formula	space group	theory	distance to the convex hull [meV atom⁻¹]	E_coh [eV per atom]	density of states at the Fermi level [per eV per atom]	band-structure Sommerfeld coefficient γ_band [mJ/(mol K²)]	calculated density [g/cm3]	formation enthalpy with spin-orbit coupling [eV per atom]
orthorhombic Y2Pt2In	Cmmm	r2SCAN meta-GGA	62	5.55	0.47	5.55	9.96	-1.130
trigonal Ba3Au4In2Ga2	P-3m1	r2SCAN meta-GGA	103	3.36	0.52	13.6	8.25	-0.611
hexagonal BaCuBi	P63/mmc	r²SCAN+rVV10	62	3.64	0.04	0.24	7.50	-0.655
La4IrPt2	C2/m	r2SCAN meta-GGA	56	5.85	0.62	10.22	9.02	-0.925